With r2SCAN+rVV10 shifted to the HSE06 gap, we obtain for ZrLa2Te5 (Pnma) a refractive index at 589 nm for light polarized along a of 4.34, a real part of the refractive index for E ∥ b at 589 nm of 3.81 and a refractive index at 589 nm for light polarized along c of 4.12. Experimentally, Mg3Sb2 (P-3m1) has a band gap of 0.82 eV (0 K). With HSEsol, we obtain for Mg3Sb2 (P-3m1) a calculated VBM–CBM gap of 0.6 eV. With r2SCAN, we obtain for TiZrN (Pmmn) a formation energy from the elements of -1.3 eV/atom. Calculations on Cu10Ge3 (P63) with r2SCAN yield a ρλ product along the least favorable axis of 15.4 ×10⁻¹⁶ Ω m².